Computed values

tungsten digermanide (I4/mmm), under uniaxial strain of +0.75% in the [100] direction by BEEF-vdW (remark: without LO-TO splitting) → highest optical phonon frequency at Γ 260 cm-1
SrGa4ThN6 (strontium gallium thorium nitride) (Cm) by DFT (PBEsol) (remark: without LO-TO splitting) → highest optical phonon frequency at Γ 743 cm-1
H4I3NSn (R3) by DFT (r2SCAN) (remark: without LO-TO splitting) → highest optical phonon frequency at Γ 3400 cm-1
Ag2SbSe4Y (P2/m) by DFT (r2SCAN) (remark: without LO-TO splitting) → highest optical phonon frequency at Γ 189 cm-1
C2MoN2Nb3 (Pmm2) by PET-OMat-S (machine-learned potential) (remark: without LO-TO splitting) → highest optical phonon frequency at Γ 680 cm-1
Zr3ZnP (Cmcm) by DFT (PBEsol) (remark: without LO-TO splitting) → highest optical phonon frequency at Γ 452 cm-1
In3GaAl2P6 (indium gallium aluminum phosphide) (Pmm2) by DFT (r2SCAN) (remark: without LO-TO splitting) → highest optical phonon frequency at Γ 424 cm-1
SrCaS2 (strontium calcium sulfide) (R-3m) by PET-OMAD-S (machine-learned potential) (remark: without LO-TO splitting) → highest optical phonon frequency at Γ 254 cm-1